DFT (r2SCAN) predicts that Ba3B19O7 (C2) has an energy of formation of -1.38 eV per atom.
DFT (r2SCAN) predicts that YMgFeCo<sub>3</sub> (R3m, rhombohedral) has a volume of 14.7 Å³ per atom.
DFT (r2SCAN) predicts that CaLaPdPt (F-43m, cubic) has a unscreened plasma energy of free electrons of 5.03 eV, a lowest plasmon of 10.33 eV, a sunlight absorbed by an opaque piece of 46 %, a daylight through a 10 nm film of 31 % and a mean interband ε2 from 800 to 2500 nm of 13.
DFT (r2SCAN) gives Ti7GaN2 (Fm-3m) a density of states within about 0.2 eV of the Fermi level of 0.999 states/eV per atom, a shear modulus (Hill average) of 72.14 GPa, a Young's modulus (Hill average) of 190.0 GPa, an elastic constant C11 of 274.5 GPa, an elastic constant C12 of 121.8 GPa and an elastic constant C44 of 69.46 GPa.